Task: estimate the r2SCAN meta-GGA result for Ca4TbO(BO3)3 (space group Cm).
Answer: modulus of elasticity in shear 44.6 GPa, Young's modulus (Y) 118 GPa, lateral contraction ratio ν 0.32, crystal density 3.80 g/cm³, bulk modulus 109 GPa and universal anisotropy 0.35

Q: What does r2SCAN, quasi-harmonic to first order give for BaRh6B4 (space group P6/mmm, #191)?
A: The r2SCAN-calculated average linear thermal expansivity at T = 300 K is 8.3 ×10⁻⁶ K⁻¹, the r2SCAN average linear TEC in the range 300–1000 K is 9.47 ×10⁻⁶ K⁻¹, the r2SCAN Grüneisen parameter γ at 300 K is 1.83 and the r2SCAN thermal pressure coefficient at 300 K is 4.49 MPa/K.

Task: estimate the r2SCAN meta-GGA result for NaLaP4O12 (space group P21/c, #14).
Answer: electric field gradient (EFG) Vzz at sodium nuclei 0.61 ×10²¹ V/m², asymmetry parameter η of the Na EFG tensor 0.54, magnitude of the Na quadrupole coupling constant 1.54 MHz, highest NQR transition frequency for Na 0.806 MHz, electric field gradient (EFG) Vzz at lanthanum nuclei 9.78 ×10²¹ V/m² and asymmetry parameter η of the La EFG tensor 0.84

Q: What does r2SCAN+rVV10 give for KSb2Cl7 (space group P-1, #2)?
A: The mh* at 8° from [1−1−1] is 3.1 m_0, the mh* at 20° from [11−1] is 6.0 m_0 and the mh* (28° from a) is 9.9 m_0.

Task: estimate the r2SCAN and HSE06 result for spinel mercury chromium sulfide.
Answer: position of the strongest infrared absorption band 318 cm⁻¹, absolute infrared intensity of the most intense band 1355 km/mol, sum of infrared (IR) band intensities 1973 km/mol and ωLO,max 376 cm⁻¹

Q: What does DFT (PBEsol) give for MgNb2Ni3 (space group P4/mmm, #123) (-1.6% biaxial strain in the (001) plane)?
A: The minimum optical phonon frequency ω_min at the Γ point (imaginary modes negative) is 97.35 cm⁻¹.

Q: What does r2SCAN meta-GGA give for W4Mn3 (space group R-3m, #166) (on the lattice of W4Mo3)?
A: The magnetic moment per atom is 1.45 Bohr magnetons per atom.

Task: estimate the r2SCAN meta-GGA result for Ta6W (space group C2/m, #12).
Answer: volume 17.7 Å3/atom